Computed values

1. Eu₃Ni₆Ga₂ (Im3̄m, #229): PBE+U (remark: another spin order may be lower) total spin moment 21.55 μB/formula unit
2. Mn3PtPdNi (Pmm2): PBEsol (remark: not the ground state) net moment 13.17 μB/formula unit
3. BeS (Pm-3n): r2SCAN magnetic moment per formula unit 0.00 μB
4. Ca₃FeNb₂O₉ (P3̄m1, #164): PBEsol (remark: doubtful; another spin order may be lower) total spin moment per formula unit 4.00 μB